Simulation summary

Q: What does r2SCAN meta-GGA give for AuPt3Sn6 (space group R-3m)?
A: The ratio of absorption cross-section to particle volume for a small sphere suspended in water at wavelengths of 400 to 700 nm is 13 μm²/μm³ and the ratio of absorption cross-section to particle volume for a small sphere suspended in water at wavelengths of 700 to 1350 nm is 4.0 μm²/μm³.

Q: What does r2SCAN meta-GGA give for Ba2Ga2Ge (space group C2/m)?
A: The ratio of absorption cross-section to particle volume for a small sphere suspended in water at wavelengths of 400 to 700 nm is 17 μm²/μm³ and the ratio of absorption cross-section to particle volume for a small sphere suspended in water at wavelengths of 700 to 1350 nm is 6.7 μm²/μm³.

Task: estimate the r2SCAN meta-GGA result for AlCa2Zn (space group P4/mmm).
Answer: ratio of absorption cross-section to particle volume for a small sphere suspended in water at wavelengths of 400 to 700 nm 23 μm²/μm³ and ratio of absorption cross-section to particle volume for a small sphere suspended in water at wavelengths of 700 to 1350 nm 8.5 μm²/μm³

Task: estimate the r²SCAN+rVV10 result for SeSn5Te4 (space group I4/mmm).
Answer: ratio of absorption cross-section to particle volume for a small sphere suspended in water at wavelengths of 400 to 700 nm 8.5 μm²/μm³ and ratio of absorption cross-section to particle volume for a small sphere suspended in water at wavelengths of 700 to 1350 nm 1.7 μm²/μm³